monoclinic AuSr$_2$P (space group P2$_1$/m)
functional: r²SCAN+rVV10
cell volume: 219.6 Å³
number of formula units Z: 2

cubic Co$_{21}$Ti$_2$B$_6$ (space group Fm$\bar{3}$m)
functional: GGA-PBE
cell volume: 1140 Å³
number of formula units Z: 4

trigonal Ta$_2$HgBa$_3$O$_9$ (space group P$\bar{3}$m1)
functional: HSE06 hybrid DFT
cell volume: 222.2 Å³
number of formula units Z: 1
volume per atom: 14.81 Å³

fcc Rh
functional: DFT-LDA
cell volume: 52.91 Å³
number of atoms in the cell: 4

TiRh4Zn2Ge (space group P4/mmm)
functional: r2SCAN meta-GGA
cell volume (8 atoms): 108.8 Å³

ScCuSi (space group Pnma)
functional: r2SCAN meta-GGA
cell volume: 186.5 Å³
number of formula units Z: 4

tetragonal GeTiO$_3$ (space group I4/m)
functional: GGA-PBEsol
cell volume: 543.9 Å³
number of atoms in the cell: 40

cubic AlTaOs$_2$ (space group Fm$\bar{3}$m)
functional: r2SCAN meta-GGA
cell volume: 237.0 Å³
number of atoms in the cell: 16

tetragonal Ti$_2$Hf$_2$CN$_3$ (space group P4mm)
functional: GGA-PBEsol
cell volume (Z = 1): 85.17 Å³
volume per atom: 10.65 Å³

double perovskite Ba2CdWO6 (space group Fm-3m)
functional: BEEF-vdW
cell volume (40 atoms): 609.7 Å³

monoclinic PtIrMo$_4$Nb$_2$ (space group Pm)
functional: PET-OMAD-S (machine-learned potential)
cell volume: 125.5 Å³
number of formula units Z: 1
volume per atom: 15.69 Å³

orthorhombic SnSi$_2$CGe$_2$ (space group Imm2)
functional: PET-OMAD-S (machine-learned potential)
cell volume (Z = 2): 227.3 Å³